## Sc6Fe2Zn [Immm]
DFT (r2SCAN) results
energy above the convex hull: 70 meV per atom
E_coh per atom: 3.97 eV atom⁻¹
total DOS at the Fermi energy: 0.89 per eV per atom
band value of the electronic specific heat coefficient: 18.81 mJ/(mol K²)
density: 4.10 g/cm³

## thallium copper sulfide TlCu3S3 [Pm-3n]
DFT (r2SCAN) results
energy above the convex hull: 4 meV per atom
E_coh per atom: 3.56 eV atom⁻¹
total DOS at the Fermi energy: 0.64 per eV per atom
band value of the electronic specific heat coefficient: 10.50 mJ/(mol K²)
density: 6.11 g/cm³
spin-orbit-corrected formation energy per atom: -0.306 eV atom⁻¹

## Sr2InGeSe5 [Cmc2_1]
r2SCAN+rVV10 results
energy above the convex hull: 46 meV per atom
E_coh per atom: 3.99 eV atom⁻¹
total DOS at the Fermi energy: 0.07 per eV per atom
band value of the electronic specific heat coefficient: 1.53 mJ/(mol K²)
density: 5.29 g/cm³

## barium indium antimonide Ba2InSb2 [Cmc2_1]
r2SCAN+rVV10 results
energy above the convex hull: 85 meV per atom
E_coh per atom: 3.51 eV atom⁻¹
total DOS at the Fermi energy: 0.31 per eV per atom
band value of the electronic specific heat coefficient: 3.70 mJ/(mol K²)
density: 5.29 g/cm³
spin-orbit-corrected formation energy per atom: -0.978 eV atom⁻¹

## Fe-Pd-Sn compound FePd6Sn [P4/mmm]
DFT (r2SCAN) results
energy above the convex hull: 20 meV per atom
E_coh per atom: 4.38 eV atom⁻¹
total DOS at the Fermi energy: 0.55 per eV per atom
band value of the electronic specific heat coefficient: 10.48 mJ/(mol K²)
density: 11.09 g/cm³
spin-orbit-corrected formation energy per atom: -0.306 eV atom⁻¹

## lanthanum nickel rhodium germanide LaNiRhGe2 [I-4m2]
DFT (r2SCAN) results
energy above the convex hull: 74 meV per atom
E_coh per atom: 5.15 eV atom⁻¹
total DOS at the Fermi energy: 0.51 per eV per atom
band value of the electronic specific heat coefficient: 6.05 mJ/(mol K²)
density: 8.15 g/cm³

## Mg-Cu-Zn compound Mg5CuZn4 [P4/mmm]
DFT (r2SCAN) results
energy above the convex hull: 73 meV per atom
E_coh per atom: 1.90 eV atom⁻¹
total DOS at the Fermi energy: 0.31 per eV per atom
band value of the electronic specific heat coefficient: 7.2 mJ/(mol K²)
density: 4.39 g/cm³

## potassium barium cerium oxide K3BaCe2O6 [C2/m]
r2SCAN+U results
energy above the convex hull: 0.0 meV per atom
total DOS at the Fermi energy: 0.76 per eV per atom
band value of the electronic specific heat coefficient: 21.4 mJ/(mol K²)
density: 4.73 g/cm³

## Hf6C2ON3 [C2/m]
DFT (r2SCAN) results
energy above the convex hull: 63 meV per atom
E_coh per atom: 7.68 eV atom⁻¹
total DOS at the Fermi energy: 0.21 per eV per atom
band value of the electronic specific heat coefficient: 6.0 mJ/(mol K²)
density: 13.34 g/cm³
spin-orbit-corrected formation energy per atom: -1.788 eV atom⁻¹

## LaRuPO [P4/nmm]
DFT (r2SCAN) results
energy above the convex hull: 0.0 meV per atom
E_coh per atom: 6.37 eV atom⁻¹
total DOS at the Fermi energy: 0.30 per eV per atom
band value of the electronic specific heat coefficient: 2.80 mJ/(mol K²)
density: 6.84 g/cm³
experimental value: Sommerfeld coefficient 3.9 mJ/(mol K²) (ZrCuSiAs type)

## La-Ir-Ag compound La6IrAg2 [P2_1/c]
DFT (r2SCAN) results
energy above the convex hull: 56 meV per atom
E_coh per atom: 4.37 eV atom⁻¹
total DOS at the Fermi energy: 1.05 per eV per atom
band value of the electronic specific heat coefficient: 22.32 mJ/(mol K²)
density: 6.92 g/cm³
spin-orbit-corrected formation energy per atom: -0.309 eV atom⁻¹

## CaRu4Sn6 [I-42m]
DFT (r2SCAN) results
energy above the convex hull: 0.0 meV per atom
E_coh per atom: 4.52 eV atom⁻¹
total DOS at the Fermi energy: 0.55 per eV per atom
band value of the electronic specific heat coefficient: 14.3 mJ/(mol K²)
density: 8.23 g/cm³
spin-orbit-corrected formation energy per atom: -0.264 eV atom⁻¹

## Ni-Zn-Al compound Ni4ZnAl [C2/m]
DFT (r2SCAN) results
energy above the convex hull: 105 meV per atom
E_coh per atom: 4.21 eV atom⁻¹
total DOS at the Fermi energy: 0.64 per eV per atom
band value of the electronic specific heat coefficient: 9.12 mJ/(mol K²)
density: 8.06 g/cm³

## La3Mg4Cu4 [Immm]
DFT (r2SCAN) results
energy above the convex hull: 50 meV per atom
E_coh per atom: 3.24 eV atom⁻¹
total DOS at the Fermi energy: 0.73 per eV per atom
band value of the electronic specific heat coefficient: 18.9 mJ/(mol K²)
density: 5.13 g/cm³

## Mn23B3C3 [R3m]
DFT (r2SCAN) results
energy above the convex hull: 66 meV per atom
E_coh per atom: 4.06 eV atom⁻¹
total DOS at the Fermi energy: 0.59 per eV per atom
band value of the electronic specific heat coefficient: 40.6 mJ/(mol K²)
density: 7.04 g/cm³

## Ba-Zn-In-Al compound Ba2Zn3In4Al [P-4m2]
DFT (r2SCAN) results
energy above the convex hull: 33 meV per atom
E_coh per atom: 2.57 eV atom⁻¹
total DOS at the Fermi energy: 0.35 per eV per atom
band value of the electronic specific heat coefficient: 8.2 mJ/(mol K²)
density: 6.19 g/cm³

## Hf-Ru-Al compound Hf2RuAl3 [P6_3/mmc]
DFT (r2SCAN) results
energy above the convex hull: 0.0 meV per atom
E_coh per atom: 5.62 eV atom⁻¹
total DOS at the Fermi energy: 0.58 per eV per atom
band value of the electronic specific heat coefficient: 8.22 mJ/(mol K²)
density: 8.94 g/cm³
spin-orbit-corrected formation energy per atom: -0.657 eV atom⁻¹

## Ni-Ru-Rh-Ir compound NiRuRhIr [R3m]
DFT (r2SCAN) results
energy above the convex hull: 68 meV per atom
E_coh per atom: 5.84 eV atom⁻¹
total DOS at the Fermi energy: 1.20 per eV per atom
band value of the electronic specific heat coefficient: 11.28 mJ/(mol K²)
density: 14.33 g/cm³
spin-orbit-corrected formation energy per atom: 0.033 eV atom⁻¹

## Y4Au2In5 [P2/m]
DFT (r2SCAN) results
energy above the convex hull: 60 meV per atom
E_coh per atom: 3.91 eV atom⁻¹
total DOS at the Fermi energy: 0.56 per eV per atom
band value of the electronic specific heat coefficient: 14.4 mJ/(mol K²)
density: 8.02 g/cm³
spin-orbit-corrected formation energy per atom: -0.714 eV atom⁻¹

## La-Fe-In compound La2Fe2In [Immm]
DFT (r2SCAN) results
energy above the convex hull: 267 meV per atom
E_coh per atom: 3.95 eV atom⁻¹
total DOS at the Fermi energy: 0.77 per eV per atom
band value of the electronic specific heat coefficient: 9.10 mJ/(mol K²)
density: 6.91 g/cm³

## La-Rh-Zn compound LaRh2Zn4 [P4_2/mnm]
DFT (r2SCAN) results
energy above the convex hull: 40 meV per atom
E_coh per atom: 3.50 eV atom⁻¹
total DOS at the Fermi energy: 0.35 per eV per atom
band value of the electronic specific heat coefficient: 5.81 mJ/(mol K²)
density: 8.48 g/cm³

## Ta2NiSi [Amm2]
DFT (r2SCAN) results
energy above the convex hull: 87 meV per atom
E_coh per atom: 6.83 eV atom⁻¹
total DOS at the Fermi energy: 0.69 per eV per atom
band value of the electronic specific heat coefficient: 6.48 mJ/(mol K²)
density: 12.65 g/cm³
spin-orbit-corrected formation energy per atom: -0.520 eV atom⁻¹

## V-Ni-Ir compound V2Ni6Ir [C2/m]
DFT (r2SCAN) results
energy above the convex hull: 35 meV per atom
E_coh per atom: 5.14 eV atom⁻¹
total DOS at the Fermi energy: 0.97 per eV per atom
band value of the electronic specific heat coefficient: 20.61 mJ/(mol K²)
density: 10.54 g/cm³
spin-orbit-corrected formation energy per atom: -0.215 eV atom⁻¹

## Zr-Sn compound Zr3Sn [Cmcm]
DFT (r2SCAN) results
energy above the convex hull: 25 meV per atom
E_coh per atom: 5.48 eV atom⁻¹
total DOS at the Fermi energy: 0.69 per eV per atom
band value of the electronic specific heat coefficient: 6.52 mJ/(mol K²)
density: 7.29 g/cm³
spin-orbit-corrected formation energy per atom: -0.398 eV atom⁻¹

## zirconium titanium nickel arsenide ZrTi2Ni4As4 [Pm]
DFT (r2SCAN) results
energy above the convex hull: 14 meV per atom
E_coh per atom: 4.90 eV atom⁻¹
total DOS at the Fermi energy: 0.21 per eV per atom
band value of the electronic specific heat coefficient: 5.6 mJ/(mol K²)
density: 7.25 g/cm³

## Ti-Cr-Ga compound Ti4CrGa3 [I4/mmm]
DFT (r2SCAN) results
energy above the convex hull: 86 meV per atom
E_coh per atom: 4.21 eV atom⁻¹
total DOS at the Fermi energy: 0.62 per eV per atom
band value of the electronic specific heat coefficient: 11.60 mJ/(mol K²)
density: 6.26 g/cm³

## potassium platinum oxide KPt3O6 [Cmmm]
DFT (r2SCAN) results
energy above the convex hull: 43 meV per atom
E_coh per atom: 4.29 eV atom⁻¹
total DOS at the Fermi energy: 0.15 per eV per atom
band value of the electronic specific heat coefficient: 3.5 mJ/(mol K²)
density: 9.84 g/cm³
spin-orbit-corrected formation energy per atom: -0.818 eV atom⁻¹

## Ba-Sr-In-Bi compound Ba2SrIn2Bi4 [C2/m]
r2SCAN+rVV10 results
energy above the convex hull: 0.0 meV per atom
E_coh per atom: 3.23 eV atom⁻¹
total DOS at the Fermi energy: 0.20 per eV per atom
band value of the electronic specific heat coefficient: 4.14 mJ/(mol K²)
density: 7.33 g/cm³
spin-orbit-corrected formation energy per atom: -0.795 eV atom⁻¹

## Y-Ni-Rh compound YNiRh2 [R-3m]
DFT (r2SCAN) results
energy above the convex hull: 21 meV per atom
E_coh per atom: 5.47 eV atom⁻¹
total DOS at the Fermi energy: 0.60 per eV per atom
band value of the electronic specific heat coefficient: 5.64 mJ/(mol K²)
density: 9.10 g/cm³

## Ba-Y-Pd-In compound BaYPd4In2 [P-6m2]
DFT (r2SCAN) results
energy above the convex hull: 23 meV per atom
E_coh per atom: 4.19 eV atom⁻¹
total DOS at the Fermi energy: 0.48 per eV per atom
band value of the electronic specific heat coefficient: 9.04 mJ/(mol K²)
density: 8.00 g/cm³

## PdCrTeO6 [P4_2nm]
DFT (r2SCAN) results
energy above the convex hull: 41 meV per atom
E_coh per atom: 4.24 eV atom⁻¹
total DOS at the Fermi energy: 0.15 per eV per atom
band value of the electronic specific heat coefficient: 3.15 mJ/(mol K²)
density: 6.45 g/cm³
spin-orbit-corrected formation energy per atom: -1.244 eV atom⁻¹

## Ta-Mn-Fe-Al compound TaMnFeAl [F-43m]
DFT (r2SCAN) results
energy above the convex hull: 74 meV per atom
E_coh per atom: 5.05 eV atom⁻¹
total DOS at the Fermi energy: 0.38 per eV per atom
band value of the electronic specific heat coefficient: 3.56 mJ/(mol K²)
density: 9.24 g/cm³
spin-orbit-corrected formation energy per atom: -0.192 eV atom⁻¹